DFT results

Task: estimate the DFT-r2SCAN result for strontium digermanide in R-3m.
Answer: absorptive part of the interband relative permittivity at 3 eV 19 and absorptive part of the interband relative permittivity at 5 eV 7.9

Q: What does DFT-r2SCAN give for GaAu2Mg8 in C2/m?
A: The absorptive part of the interband relative permittivity at 3 eV is 8.3 and the absorptive part of the interband relative permittivity at 5 eV is 1.9.

Task: estimate the DFT-r2SCAN result for ordered ZnIn0.5Ga1.5 in C2/m.
Answer: absorptive part of the interband relative permittivity at 3 eV 13 and absorptive part of the interband relative permittivity at 5 eV 2.7

Task: estimate the DFT-r2SCAN result for FeMn3 in Cmmm.
Answer: absorptive part of the interband relative permittivity at 0.5 eV 56, absorptive part of the interband relative permittivity at 0.75 eV 46, absorptive part of the interband relative permittivity at 1 eV 33, absorptive part of the interband relative permittivity at 1.25 eV 28, absorptive part of the interband relative permittivity at 1.5 eV 33 and absorptive part of the interband relative permittivity at 2 eV 29

Q: What does r2SCAN+rVV10 give for ordered InSb0.75P0.25 in Pmm2?
A: The absorptive part of the interband relative permittivity at 0.5 eV is 2.1, the absorptive part of the interband relative permittivity at 0.75 eV is 2.3, the absorptive part of the interband relative permittivity at 1 eV is 2.5, the absorptive part of the interband relative permittivity at 1.25 eV is 2.6, the absorptive part of the interband relative permittivity at 1.5 eV is 3.9 and the absorptive part of the interband relative permittivity at 2 eV is 12.

Q: What does DFT-r2SCAN give for Cu2Sc3Ge4 in C2/m?
A: The absorptive part of the interband relative permittivity at 0.5 eV is 37, the absorptive part of the interband relative permittivity at 0.75 eV is 32, the absorptive part of the interband relative permittivity at 1 eV is 24, the absorptive part of the interband relative permittivity at 1.25 eV is 22, the absorptive part of the interband relative permittivity at 1.5 eV is 23 and the absorptive part of the interband relative permittivity at 2 eV is 21.

Q: What does DFT-r2SCAN give for LaZn3 in Pmmn?
A: The absorptive part of the interband relative permittivity at 3 eV is 9.3 and the absorptive part of the interband relative permittivity at 5 eV is 6.9.

Task: estimate the DFT-r2SCAN result for Al2Ti in I41/amd.
Answer: absorptive part of the interband relative permittivity at 0.5 eV 66, absorptive part of the interband relative permittivity at 0.75 eV 48, absorptive part of the interband relative permittivity at 1 eV 37, absorptive part of the interband relative permittivity at 1.25 eV 31, absorptive part of the interband relative permittivity at 1.5 eV 27 and absorptive part of the interband relative permittivity at 2 eV 21

Task: estimate the DFT-r2SCAN result for Au4Pd5Ca2 in Fmmm.
Answer: absorptive part of the interband relative permittivity at 0.5 eV 42, absorptive part of the interband relative permittivity at 0.75 eV 35, absorptive part of the interband relative permittivity at 1 eV 30, absorptive part of the interband relative permittivity at 1.25 eV 25, absorptive part of the interband relative permittivity at 1.5 eV 22 and absorptive part of the interband relative permittivity at 2 eV 15

Q: What does DFT-r2SCAN give for Ag2Mg9La3 in Immm?
A: The absorptive part of the interband relative permittivity at 3 eV is 8.4 and the absorptive part of the interband relative permittivity at 5 eV is 3.8.

Task: estimate the DFT-r2SCAN result for Au4Mg5Ge in P4/mmm.
Answer: absorptive part of the interband relative permittivity at 3 eV 2.9 and absorptive part of the interband relative permittivity at 5 eV 3.0

Task: estimate the DFT-r2SCAN result for La2ON in R-3m.
Answer: absorptive part of the interband relative permittivity at 0.5 eV 0.95, absorptive part of the interband relative permittivity at 0.75 eV 1.0, absorptive part of the interband relative permittivity at 1 eV 0.63, absorptive part of the interband relative permittivity at 1.25 eV 0.34, absorptive part of the interband relative permittivity at 1.5 eV 0.18 and absorptive part of the interband relative permittivity at 2 eV 0.06